{"formula": "LaGa2Ge2", "sg": "I4/mmm", "xc": "DFT (r2SCAN)", "colour CIELAB (L*)": 84, "colour CIELAB (a*)": 1, "colour CIELAB (b*)": 0.00, "colour CIELAB (C*)": 1}
{"formula": "La2Ni4Si3P", "sg": "P4mm", "xc": "DFT (r2SCAN)", "interband ε2 (0.5 eV)": 51, "interband ε2 (0.75 eV)": 30, "interband ε2 (1 eV)": 17, "interband ε2 (1.25 eV)": 10, "interband ε2 (1.5 eV)": 10, "interband ε2 (2 eV)": 14}
{"formula": "La2ZnTiO6", "sg": "R-3", "xc": "DFT (r2SCAN)", "energy above hull [meV/atom]": 10, "cohesive energy [eV/atom]": 6.37, "density [g/cm³]": 6.59}
{"formula": "GaRuO4", "sg": "P2_1/c", "xc": "DFT (r2SCAN)", "density [g/cm³]": 6.29, "energy above competing phases [meV/atom]": 5, "cohesive energy [eV/atom]": 4.88}
{"formula": "interface between Pt(001) and CaO(110)", "xc": "r²SCAN+rVV10", "remark": "this method failed a lab check: a work of adhesion's change between two substrates", "work of separation [J/m²]": 2.12, "work of adhesion (at most twice the metal's surface energy) [J/m²]": 2.12, "contact angle [degrees]": 99}
{"formula": "CaLa5S6", "sg": "C2/m", "xc": "r²SCAN+rVV10", "field gradient Vzz (Ca) [×10²¹ V/m²]": -0.03}
{"formula": "V2Mn4Al3", "sg": "I4/mmm", "xc": "DFT (r2SCAN)", "calculated band gap [eV]": 0.00}
{"formula": "CaBe13", "sg": "Fm-3c", "xc": "DFT (r2SCAN)", "states at the Fermi level per eV per atom of its element (Ca 3d)": 0.21}
{"formula": "Bi2ScCrO6", "sg": "P2_1/c", "xc": "r²SCAN+U", "hole mass (along b) [m_e]": 1.4, "hole mass (at 17° from the normal to the ab plane) [m_e]": 1.9, "hole mass (at 17° from a) [m_e]": 2.5}
{"formula": "TiPo", "sg": "P63/mmc", "case": "(10-10) surface, 9.7 Å film", "xc": "hybrid DFT (HSE06)", "remark": "doubtful: it includes the strain energy of another functional's geometry", "surface energy [J/m²]": 0.37}
{"formula": "CrRhBr6", "sg": "C2", "case": "T = 600 K", "xc": "r²SCAN+U+rVV10", "median speed (heat carriers along the best direction) [km/s]": 1.5, "median lifetime (heat carriers along the best direction) [ps]": 7.5}
{"formula": "LaMnAuGe2", "sg": "I-4m2", "xc": "DFT (r2SCAN)", "states at the Fermi level [per eV per atom]": 0.36}